First-principles data

* orthorhombic calcium cadmium sulfide (Ca2CdS3) in Immm: r2SCAN volume 23.5 Å³ per atom
* K2AlF5 in P4/mmm: r2SCAN rms displacement along one axis at 298 K (K) 0.149 Å, rms displacement along one axis at 298 K (Al) 0.097 Å, rms displacement along one axis at 298 K (F) 0.138 Å
* rhombohedral intermetallic CaPdCuZn in R3m: r2SCAN field gradient Vzz (Ca) -3.17 ×10²¹ V/m², field gradient's asymmetry (Ca) 0.00, quadrupole coupling size (Ca) 3.13 MHz, highest NQR line (Ca) 0.670 MHz, field gradient Vzz (Pd) 8.24 ×10²¹ V/m², field gradient's asymmetry (Pd) 0.00
* orthorhombic vanadium cobalt silicide (V2CoSi) in Ama2: r²SCAN + spin-orbit coupling spin magnetisation 0.23 T
* Ba3Si4 in P42/mnm: r2SCAN compliances at 0 K (S11 + S12) 19.7 1/TPa, compliances at 0 K (S13) -9.36 1/TPa, compliances at 0 K (S33) 26.7 1/TPa
* hexagonal LuBaGe4N7 in P6_3mc: r2SCAN formation energy -0.73 eV per atom
* orthorhombic ordered Cd0.2Zn0.8Se0.6Te0.4 in Imm2, (010) facet, 4.2 Å film: HSE06 surface ionization energy 5.60 eV
* cubic rubidium thallium rhodium fluoride (Rb2TlRhF6) in Fm-3m: r²SCAN + spin-orbit coupling valence split off energy 0.24 eV, valence spin splitting 0.00 meV, valence spin splitting coefficient α 0.00 eV Å, conduction spin splitting 0.00 meV, conduction spin splitting coefficient α 0.00 eV Å
* cubic cesium tin chloride (Cs3Sn4Cl12) in Im-3m: r²SCAN+rVV10 formation energy -1.59 eV per atom
* tetragonal Rh2SrSiP in I4mm: r2SCAN states at the Fermi level 0.49 per eV per atom
* triclinic In2SiS3 in P-1, hole carriers: HSE06 + spin-orbit coupling highest power factor over relaxation time (300 K) 10 ×10¹⁰ W/(m K² s), highest power factor over relaxation time (600 K) 27 ×10¹⁰ W/(m K² s), highest power factor over relaxation time (900 K) 39 ×10¹⁰ W/(m K² s)
* orthorhombic titanium sulfide (TiS3) in Cmcm, +1.5% biaxial strain in the (010) plane: r²SCAN+D3(BJ) lowest optical phonon at the zone centre (negative if imaginary) 72.89 cm⁻¹
* tetragonal cesium vanadium oxide (CsV7O16) in P-4: r2SCAN volume 14.0 Å³ per atom
* monoclinic ScLiGe2O6 in P2_1/c: r2SCAN (remark: without LO-TO splitting) highest zone-center phonon frequency 939 cm⁻¹
* cubic MgSrBaTeO6 in F-43m, at 300 K: r2SCAN frequency below which heat is carried (50%) 89 cm-1, frequency below which heat is carried (90%) 324 cm-1
* cubic barium copper niobium oxide (Ba4CuNb3O12) in Im-3m: r2SCAN electrons per atom (filled shells, Ba 5p) 5.9, band centre from the valence band top (filled shells, Ba 5p) -13.51 eV, electrons per atom (filled shells, Cu 3d) 9.7, band centre from the valence band top (filled shells, Cu 3d) -0.93 eV, electrons per atom (filled shells, Nb 4d) 2.6, band centre from the valence band top (filled shells, Nb 4d) -6.35 eV
* orthorhombic intermetallic Fe3Ru in Pmmn: r2SCAN electrons per atom (filled shells, Fe 3d) 6.7, band centre from the Fermi level (filled shells, Fe 3d) -3.07 eV, electrons per atom (filled shells, Ru 4d) 7.5, band centre from the Fermi level (filled shells, Ru 4d) -3.04 eV
* rhombohedral intermetallic PrMg2Ni9 in R-3m: r2SCAN site moments without 4f moments (Pr) -0.05 μB
* monoclinic magnesium lithium indium selenide (Mg2LiInSe4) in Cm: r2SCAN volume 26.3 Å³ per atom
* tetragonal ytterbium indium germanide (Yb2InGe2) in P4/mbm: r2SCAN (remark: metallic, and in good metals electrons carry most of the heat) bulk over shear modulus 1.50, longitudinal sound speed 3.63 km/s, transverse sound speed 2.16 km/s, mean sound speed 2.39 km/s, Debye temperature 251 K, minimum lattice thermal conductivity 0.55 W/(m K)
* orthorhombic ordered YSb0.75As0.25 in Cmmm: r²SCAN+rVV10 (remark: metallic, and in good metals electrons carry most of the heat) bulk over shear modulus 1.56, longitudinal sound speed 4.69 km/s, transverse sound speed 2.76 km/s, mean sound speed 3.05 km/s, Debye temperature 299 K, minimum lattice thermal conductivity 0.61 W/(m K)
* rhombohedral palladium platinum fluoride (PdPtF6) in R-3, -0.5% uniaxial strain along [0001]: r2SCAN theoretical band gap 0.00 eV
* tetragonal Ga3CuAs2Se2 in P-4m2: HSE06 + spin-orbit coupling undoped Seebeck coefficient with scattering by density of states (600 K) -762 μV/K, undoped Seebeck coefficient with scattering by density of states (900 K) -496 μV/K
* triclinic lanthanum bismuth scandium oxide (La8BiSc7O24) in P-1, (20-3) facet: r2SCAN surface energy 1.06 J/m²